Computed values

ZrPt2 (I4/mmm) by PET-OMat-S (machine-learned potential) -> unit cell volume (Z = 2) 106.2 Å³